First-principles data

r2SCAN meta-GGA predicts that Co5In6 [Immm] has an energy above the convex hull of 155 meV per atom, a cohesive energy Ec of 3.31 eV atom⁻¹, a density of states at the Fermi level of 0.41 per eV per atom, a bare Sommerfeld coefficient of 10.7 mJ/(mol K²) and a D_calc of 9.05 g/cm3. r2SCAN meta-GGA predicts that Sr2CuRhO6 [I4/m] has an energy above the convex hull of 25 meV per atom, a cohesive energy Ec of 4.73 eV atom⁻¹, a density of states at the Fermi level of 0.20 per eV per atom, a bare Sommerfeld coefficient of 4.8 mJ/(mol K²) and a D_calc of 6.07 g/cm3.